Computed values

Ga4AlBN6 (R3) (+1% uniaxial strain along [0001]) was studied in r²SCAN, where its calculated minimum direct energy gap equals 3.100 eV. Sr4SbS2 (Cmcm) was studied in HSE06, where its calculated bandgap energy equals 0.65 eV.